Simulation summary

At the DFT-PBEsol level, TlInS2-II shows a unit cell volume (hexagonal axes) of 279.6 Å³ and a number of formula units Z of 3.

At the DFT-PBEsol level, Sc2ZnSn [P4/mmm] shows a unit cell volume of 79.45 Å³ and a number of formula units Z of 1.

According to vdW-DF3-opt2, Zr2MoWGe4Si4 [C222] has a unit cell volume (24 atoms) of 380.0 Å³.

According to r2SCAN+U+rVV10, VN2O7 [P1] has a unit cell volume of 270.6 Å³ and a number of atoms in the cell of 20.

At the DFT-r2SCAN level, Cs2(ClO4)I [I-42m] shows a unit cell volume of 450.4 Å³ and a number of formula units Z of 2.

According to SevenNet-l3i5 (machine-learned potential), HfZrO4 [I41/a] has a unit cell volume (24 atoms) of 276.4 Å³ and a volume per atom of 11.52 Å³.

According to DFT-r2SCAN, SrSiF6 [Fm-3m] has a unit cell volume of 551.0 Å³ and a number of formula units Z of 4.

According to SevenNet-0 (machine-learned potential), half-Heusler YNiSb has a unit cell volume of 257.8 Å³ and a number of formula units Z of 4.

At the DFT-PBEsol level, CdTiTeO6 [P312] shows a unit cell volume (9 atoms) of 110.5 Å³.

According to r2SCAN+U, MnCrO4 [I41/a] has a unit cell volume of 449.8 Å³ and a number of atoms in the cell of 48.

At the r2SCAN+U level, Ti2RuO6 [P42/mnm] shows a unit cell volume (18 atoms) of 190.1 Å³.

According to DFT-r2SCAN, ZnGa11N12 [P31m] has a unit cell volume of 275.0 Å³, a number of atoms in the cell of 24 and a volume per atom of 11.46 Å³.